First-principles data

In10SnS14 in Pm was studied in r2SCAN meta-GGA, where its theoretical dE_g^dir/d ln V equals 1.94 eV and its bulk modulus equals 39.2 GPa.